Computed values

(101)-oriented Al15 Ir1 O40 Ti8 surface [P1] / DFT-r2SCAN / specific surface energy 1.39 J m⁻²
(001)-oriented ordered MgTe$_{0.5}$Se$_{0.5}$ surface [I$\bar{4}$2d], top layer half a plane of Mg, then TeSe / r2SCAN+rVV10 / specific surface energy 0.74 J m⁻²
(213)-oriented Cu3 Sb1 Te4 surface [I$\bar{4}$2m] / r2SCAN+rVV10 / specific surface energy 0.46 J m⁻²
(110)-oriented Ca3 Tl1 surface [Fm$\bar{3}$m], top layer Ca3 Tl1, then Ca3 Tl1 / DFT-r2SCAN / specific surface energy 0.40 J m⁻²
Ag$_{2}$O$_{3}$ (silver(III) oxide) [Fdd2], (111)-oriented surface / DFT-r2SCAN / specific surface energy 0.85 J m⁻²
(10$\bar{1}$0)-oriented Co3 Ge1 Nb2 surface [P6$_{3}$/mmc], 8.4 Å thick film / PET-OMat-S (machine-learned potential) / specific surface energy 2.48 J m⁻²
(102)-oriented Bi1 La3 Ni1 surface [Pnma], spin polarization neglected / DFT-r2SCAN / specific surface energy 0.82 J m⁻²
(001)-oriented titanite-type CaAlTaO$_{5}$ surface / DFT-r2SCAN / specific surface energy 1.28 J m⁻²